DFT results

* Bi2Se3 (C2/m), interstitial Cu: a hydrogen-like model (on r2SCAN+rVV10's band mass) (remark: a hydrogen-like estimate) defect's donor level, below the conduction-band bottom 0.00 eV
* Ag2MgSiTe4 (I-4), interstitial H: r2SCAN+rVV10, against HSE06's band edges defect's donor level, below the conduction-band bottom 1.04 eV, defect's acceptor level, above the valence-band top 0.73 eV, defect's deepest level, from the nearer band edge 0.73 eV, formation energy of interstitial H⁺ at the valence-band top 0.99 eV
* tetragonal Ti3Sr4O10 (No. 139), aluminum interstitial defect (Al_i): a hydrogen-like model (on r2SCAN's band mass) (remark: a hydrogen-like estimate) defect's donor level, below the conduction-band bottom 0.00 eV, defect's deepest level, from the nearer band edge 0.01 eV
* chalcopyrite SnBeP2, chlorine interstitial defect (Cl_i): r2SCAN, against HSE06's band edges defect's donor level, below the conduction-band bottom 0.20 eV, defect's acceptor level, above the valence-band top 1.44 eV, defect's deepest level, from the nearer band edge 0.20 eV
* sillenite Bi12GeO20, copper interstitial defect (Cu_i): r2SCAN, against HSE06's band edges defect's donor level, below the conduction-band bottom 0.75 eV, defect's acceptor level, above the valence-band top 2.88 eV, defect's deepest level, from the nearer band edge 1.32 eV
* orthorhombic Sr2Si5N8 (No. 31), lithium interstitial defect (Li_i): r2SCAN, against HSE06's band edges defect's donor level, below the conduction-band bottom 0.73 eV, defect's deepest level, from the nearer band edge 0.73 eV
* cubic Ga5Sc3O12 (No. 230), nickel interstitial defect (Ni_i): r2SCAN, against HSE06's band edges defect's donor level, below the conduction-band bottom 0.79 eV, defect's deepest level, from the nearer band edge 2.68 eV
* tetragonal SnZn2SiP4 (No. 82), selenium interstitial defect (Se_i): r2SCAN, against HSE06's band edges defect's donor level, below the conduction-band bottom 1.44 eV, defect's deepest level, from the nearer band edge 0.51 eV
* Al2SnO5 (Cmcm), interstitial Co: r2SCAN, against HSE06's band edges defect's donor level, below the conduction-band bottom 0.81 eV, defect's acceptor level, above the valence-band top 4.74 eV, defect's deepest level, from the nearer band edge 2.13 eV
* orthorhombic Be3HgTe4 (No. 31), hydrogen interstitial defect (H_i): r2SCAN+rVV10, against HSE06's band edges defect's donor level, below the conduction-band bottom 1.12 eV, defect's acceptor level, above the valence-band top 0.74 eV, defect's deepest level, from the nearer band edge 0.74 eV, formation energy of interstitial H⁺ at the valence-band top 1.41 eV
* monoclinic HgAg2SiSeS3 (No. 8), arsenic at the sulfur position (AsS): r2SCAN, against HSE06's band edges defect's donor level, below the conduction-band bottom 1.32 eV, defect's acceptor level, above the valence-band top 0.85 eV, defect's deepest level, from the nearer band edge 0.49 eV